1. AsCa$_4$Cl$_5$ (#12): r2SCAN shear modulus μ 14 GPa, Young's modulus 36 GPa
2. Ca$_2$Ga$_2$S$_3$Se$_2$ (#164): r2SCAN+rVV10 shear modulus μ 21.4 GPa, Young's modulus 54.4 GPa, Poisson's ratio σ 0.27, crystallographic density D$_x$ 3.64 g/cm³, bulk modulus −V(∂P/∂V) 37.4 GPa, universal anisotropy index A^U 0.73
3. AlCu$_2$Y$_4$Zn (#166): r2SCAN shear modulus μ 33.4 GPa, Young's modulus 86.4 GPa, Poisson's ratio σ 0.29, crystallographic density D$_x$ 5.39 g/cm³, bulk modulus −V(∂P/∂V) 69.0 GPa, universal anisotropy index A^U 0.43
4. HO$_2$Tl (#31): r2SCAN+rVV10 shear modulus μ 37 GPa, Young's modulus 99 GPa
5. Ag$_2$Sc$_3$Zn$_4$ (#12): r2SCAN shear modulus μ 44.0 GPa, Young's modulus 113 GPa, Poisson's ratio σ 0.28, crystallographic density D$_x$ 6.35 g/cm³, bulk modulus −V(∂P/∂V) 83.3 GPa, universal anisotropy index A^U 0.46
6. Cu$_2$La$_2$O$_5$ (#12): r2SCAN shear modulus μ 54.4 GPa, Young's modulus 143 GPa, Poisson's ratio σ 0.31, crystallographic density D$_x$ 6.37 g/cm³, bulk modulus −V(∂P/∂V) 118 GPa, universal anisotropy index A^U 1.1
7. Fe$_5$Ga$_3$Ge$_2$ (#63): r2SCAN shear modulus μ 69 GPa, Young's modulus 174 GPa
8. C$_2$In$_2$Nb$_3$Ta (#156): r2SCAN shear modulus μ 106 GPa, Young's modulus 264 GPa, Poisson's ratio σ 0.25, crystallographic density D$_x$ 9.40 g/cm³, bulk modulus −V(∂P/∂V) 173 GPa, universal anisotropy index A^U 0.09
9. hematite (iron(III) oxide): r2SCAN+U+rVV10 shear modulus μ 94 GPa, Young's modulus 247 GPa; vs measured: shear modulus = 91 GPa, Young's modulus = 275 GPa (hematite)
10. MnZrO4 (P2/c): r2SCAN+U shear modulus μ 99.8 GPa, Young's modulus 256 GPa, Poisson's ratio σ 0.28, crystallographic density D$_x$ 5.64 g/cm³, bulk modulus −V(∂P/∂V) 185 GPa, universal anisotropy index A^U 0.75
11. rhombohedral GST-427: r2SCAN+rVV10 shear modulus μ 29.1 GPa, Young's modulus 70.3 GPa, Poisson's ratio σ 0.21, crystallographic density D$_x$ 6.34 g/cm³, bulk modulus −V(∂P/∂V) 38.6 GPa, universal anisotropy index A^U 1.1; vs measured: density = 6.408 g/cm³ (trigonal, calculated from lattice parameters)
12. anti-Ruddlesden–Popper Bi$_2$Ca$_4$O: r2SCAN+rVV10 shear modulus μ 34.7 GPa, Young's modulus 85.0 GPa, Poisson's ratio σ 0.22, crystallographic density D$_x$ 5.40 g/cm³, bulk modulus −V(∂P/∂V) 51.1 GPa, universal anisotropy index A^U 0.19
13. InIr$_2$Sn$_3$Sr$_2$ (#8): r2SCAN shear modulus μ 37.0 GPa, Young's modulus 93.9 GPa, Poisson's ratio σ 0.27, crystallographic density D$_x$ 8.80 g/cm³, bulk modulus −V(∂P/∂V) 64.2 GPa, universal anisotropy index A^U 0.77
14. As$_3$In$_4$P (#215): r2SCAN+rVV10 shear modulus μ 30 GPa, Young's modulus 77 GPa
15. La$_7$Zn (#225): r2SCAN shear modulus μ 16.4 GPa, Young's modulus 41.1 GPa, Poisson's ratio σ 0.25, crystallographic density D$_x$ 6.53 g/cm³, bulk modulus −V(∂P/∂V) 27.5 GPa, universal anisotropy index A^U 2.3
16. eta-manganese(II) nitride (#139): r2SCAN shear modulus μ 93.0 GPa, Young's modulus 228 GPa, Poisson's ratio σ 0.23, crystallographic density D$_x$ 6.05 g/cm³, bulk modulus −V(∂P/∂V) 137 GPa, universal anisotropy index A^U 0.42
17. Cu$_5$O$_{10}$V$_2$ (#2): r2SCAN+U shear modulus μ 36 GPa, Young's modulus 92 GPa
18. CaNi$_2$Pt$_3$ (#191): r2SCAN shear modulus μ 79.2 GPa, Young's modulus 205 GPa, Poisson's ratio σ 0.29, crystallographic density D$_x$ 12.5 g/cm³, bulk modulus −V(∂P/∂V) 163 GPa, universal anisotropy index A^U 0.05
19. Pt2Zn (P2/m): r2SCAN shear modulus μ 68 GPa, Young's modulus 184 GPa
20. Pt$_2$Ti (#71): r2SCAN shear modulus μ 82 GPa, Young's modulus 220 GPa
21. PdPt$_4$Si$_3$Sr$_2$ (#115): r2SCAN shear modulus μ 17.4 GPa, Young's modulus 50.0 GPa, Poisson's ratio σ 0.43, crystallographic density D$_x$ 10.1 g/cm³, bulk modulus −V(∂P/∂V) 125 GPa
22. Co16Ru47Zn (Cm): r2SCAN shear modulus μ 154 GPa, Young's modulus 391 GPa
23. C6H8Br2HgN2 (P-1): r2SCAN+rVV10 shear modulus μ 5.2 GPa, Young's modulus 13.6 GPa, Poisson's ratio σ 0.31, crystallographic density D$_x$ 3.34 g/cm³, bulk modulus −V(∂P/∂V) 11.7 GPa, universal anisotropy index A^U 3.0
24. PdPtCuGa (Pmmm): r2SCAN shear modulus μ 73.4 GPa, Young's modulus 195 GPa, Poisson's ratio σ 0.33, crystallographic density D$_x$ 13 g/cm³, bulk modulus −V(∂P/∂V) 192 GPa, universal anisotropy index A^U 0.42